First-principles data

Crystal; Symmetry; Theory; Remark; Result
VIrCoSn; F-43m; SOGGA; -; "volume of the unit cell 228.7 Å³; number of atoms in the cell 16"
ZnAl2SiN4; Pm, no. 6; r2SCAN; -; "cell volume V 83.08 Å³; number of formula units Z 1"
Cd2SnSe2Te; I4/mmm, no. 139; LDA; -; cell volume (Z = 2) 295.6 Å³
Zn5STe4; R3m, no. 160; SevenNet-l3i5 (machine-learned potential); -; "unit cell volume (hexagonal axes) 831.5 Å³; number of formula units Z 3"
ordered Cd0.25Zn0.25Hg0.5S0.25Te0.75; Amm2, no. 38; PET-OMat-S (machine-learned potential); -; "unit cell volume 515.4 Å³; number of atoms in the cell 16"
Ta3SnC; Cmcm, no. 63; PBEsol; -; "unit cell volume (Z = 4) 316.5 Å³; volume per atom 15.83 Å³"
Ti5MoZn4; P4/mmm, no. 123; r2SCAN; -; unit cell volume (Z = 1) 154.4 Å³
2H-gallium monoarsenide; -; r2SCAN+D3(BJ); -; "unit-cell volume 90.29 Å³; number of atoms in the cell 4; volume per atom 22.57 Å³"
PbZnS2; P3m1; PBEsol; -; "unit cell volume 244.2 Å³; number of atoms in the cell 12; volume per atom 20.35 Å³"
neodymium oxide bromide; P4/nmm, no. 129; r2SCAN+rVV10; -; volume of the unit cell (6 atoms) 122.4 Å³
MgBe3Se4; P-43m, no. 215; HSE06; -; "conventional cell volume (8 atoms) 153.6 Å³; volume per atom 19.21 Å³"
Pu3Si2; P4/mbm; r2SCAN; -; "conventional cell volume 234.1 Å³; number of formula units Z 2; volume per atom 23.41 Å³"
LiAuCuIn; F-43m; PET-OMAD-S (machine-learned potential); -; "cell volume 242.7 Å³; number of atoms in the cell 16"
Sr4Sn5Si2; P2/m, no. 10; r2SCAN; -; unit-cell volume (11 atoms) 330.4 Å³
lead cobalt tungstate; R3, no. 146; PBE; -; "volume of the conventional unit cell (hexagonal axes) 392.4 Å³; number of formula units Z 3; volume per atom 13.08 Å³"
HfRhSi; Pnma; r2SCAN; -; "unit-cell volume 187.4 Å³; number of atoms in the cell 12"
AlInSSe2; Cc, no. 9; PET-OMAD-S (machine-learned potential); -; "cell volume 517.2 Å³; number of atoms in the cell 20"
TiVZn6; P4/mmm, no. 123; PET-MAD-S 1.6 (machine-learned potential); -; "conventional cell volume (8 atoms) 111.9 Å³; volume per atom 13.98 Å³"
Fe2PtNi; R-3m; MACE-MPA-0 (machine-learned potential); -; "unit-cell volume (hexagonal axes, Z = 3) 156.9 Å³; volume per atom 13.08 Å³"
Ba3Cu2Sc2O5S2; I4/mmm, no. 139; r2SCAN; -; "unit cell volume 466.5 Å³; number of formula units Z 2"
γ-Ti3O5; C2/c; MACE-MPA-0 (machine-learned potential); -; cell volume (32 atoms) 347.1 Å³
CuFeS4; P21/c; PBE; -; unit-cell volume (12 atoms) 176.2 Å³
NaMn2O4; C2/m, no. 12; r2SCAN; -; "cell volume (28 atoms) 279.2 Å³; volume per atom 9.970 Å³"
Sn2ScSbS5; R3m, no. 160; rVV10; -; unit-cell volume (hexagonal axes, 27 atoms) 683.4 Å³
2H-WS2; P63/mmc; GFN1-xTB (tight binding); doubtful: it relaxed to a cell whose proportions differ from the given one's by over 8%; "volume of the unit cell 102.5 Å³; number of formula units Z 2"
SiSn; Pmma, no. 51; PET-OMAD-S (machine-learned potential); -; "unit cell volume 106.6 Å³; number of formula units Z 2"
YFe2Si2; Fmmm; PBEsol; -; "unit-cell volume 289.4 Å³; number of formula units Z 4"
Cs2InBr4Cl; I4mm; PET-OMat-S (machine-learned potential); -; "unit-cell volume 695.8 Å³; number of atoms in the cell 16"
L12 scandium trialuminide; Pm-3m, no. 221; r2SCAN; -; "conventional cell volume (Z = 1) 68.19 Å³; volume per atom 17.05 Å³"
aluminium tetraoxycarbide; Cmc2_1, no. 36; HSE06; -; unit-cell volume (Z = 4) 446.0 Å³
Na3Li5Si2O8; I41; r2SCAN; -; "unit cell volume 1531 Å³; number of formula units Z 8"
sodium yttrium oxide; I4_1/amd, no. 141; RPBE; -; "unit cell volume 227.9 Å³; number of atoms in the cell 16"